First-principles data

Task: estimate the r2SCAN meta-GGA result for Li2MnV2S6 (C2/m).
Answer: ΔE_hull 14 meV atom⁻¹, cohesive energy Ec 4.24 eV/atom, density of states at the Fermi energy 0.22 per eV per atom, bare Sommerfeld coefficient 5.6 mJ/(mol K²) and D_calc 3.20 g/cm3

Q: What does r2SCAN meta-GGA give for Zr6MoRh5 (Cmmm)?
A: The ΔE_hull is 23 meV atom⁻¹, the cohesive energy Ec is 6.30 eV/atom, the density of states at the Fermi energy is 0.65 per eV per atom, the bare Sommerfeld coefficient is 18.4 mJ/(mol K²) and the D_calc is 9.04 g/cm3.

Task: estimate the r2SCAN meta-GGA result for Ca2Zn15In2 (R-3m).
Answer: ΔE_hull 56 meV atom⁻¹, cohesive energy Ec 1.82 eV/atom, density of states at the Fermi energy 0.24 per eV per atom, bare Sommerfeld coefficient 11.0 mJ/(mol K²) and D_calc 6.72 g/cm3

Q: What does r2SCAN meta-GGA give for Cs2AcF6 (P-62m)?
A: The ΔE_hull is 71 meV atom⁻¹, the cohesive energy Ec is 4.42 eV/atom, the density of states at the Fermi energy is 1.20 per eV per atom, the bare Sommerfeld coefficient is 25.56 mJ/(mol K²), the D_calc is 5.39 g/cm3 and the energy of formation including the spin-orbit interaction is -3.298 eV/atom.

Task: estimate the r2SCAN meta-GGA result for TiFeRuAl (F-43m).
Answer: ΔE_hull 56 meV atom⁻¹, cohesive energy Ec 5.35 eV/atom, density of states at the Fermi energy 0.28 per eV per atom, bare Sommerfeld coefficient 2.64 mJ/(mol K²) and D_calc 7.20 g/cm3

Task: estimate the r2SCAN meta-GGA result for LaHg2 (P6/mmm).
Answer: ΔE_hull 0.0 meV atom⁻¹, cohesive energy Ec 2.20 eV/atom, density of states at the Fermi energy 0.70 per eV per atom, bare Sommerfeld coefficient 4.92 mJ/(mol K²), D_calc 11.26 g/cm3 and energy of formation including the spin-orbit interaction -0.660 eV/atom

Task: estimate the r2SCAN meta-GGA result for Mg7Ni2Cu2 (C2/m).
Answer: ΔE_hull 87 meV atom⁻¹, cohesive energy Ec 2.67 eV/atom, density of states at the Fermi energy 0.41 per eV per atom, bare Sommerfeld coefficient 10.6 mJ/(mol K²) and D_calc 3.78 g/cm3

Q: What does r2SCAN meta-GGA give for CaRh2Ga9 (P6/mmm)?
A: The ΔE_hull is 55 meV atom⁻¹, the cohesive energy Ec is 3.63 eV/atom, the density of states at the Fermi energy is 0.22 per eV per atom, the bare Sommerfeld coefficient is 6.2 mJ/(mol K²) and the D_calc is 6.71 g/cm3.

Task: estimate the r2SCAN meta-GGA result for Co2PtSi4 (R-3m).
Answer: ΔE_hull 82 meV atom⁻¹, cohesive energy Ec 5.25 eV/atom, density of states at the Fermi energy 0.42 per eV per atom, bare Sommerfeld coefficient 6.86 mJ/(mol K²), D_calc 7.58 g/cm3 and energy of formation including the spin-orbit interaction -0.418 eV/atom

Q: What does r2SCAN meta-GGA give for NbMoSn4 (I4/mcm)?
A: The ΔE_hull is 79 meV atom⁻¹, the cohesive energy Ec is 4.17 eV/atom, the density of states at the Fermi energy is 0.21 per eV per atom, the bare Sommerfeld coefficient is 2.94 mJ/(mol K²), the D_calc is 8.36 g/cm3 and the energy of formation including the spin-orbit interaction is 0.018 eV/atom.

Task: estimate the r2SCAN meta-GGA result for YPt2Al9 (I41/amd).
Answer: ΔE_hull 133 meV atom⁻¹, cohesive energy Ec 4.55 eV/atom, density of states at the Fermi energy 0.37 per eV per atom, bare Sommerfeld coefficient 10.3 mJ/(mol K²), D_calc 6.00 g/cm3 and energy of formation including the spin-orbit interaction -0.559 eV/atom

Task: estimate the r2SCAN meta-GGA result for Fe3RhIr3 (P63/m).
Answer: ΔE_hull 103 meV atom⁻¹, cohesive energy Ec 5.91 eV/atom, density of states at the Fermi energy 0.74 per eV per atom, bare Sommerfeld coefficient 12.18 mJ/(mol K²), D_calc 14.98 g/cm3 and energy of formation including the spin-orbit interaction -0.085 eV/atom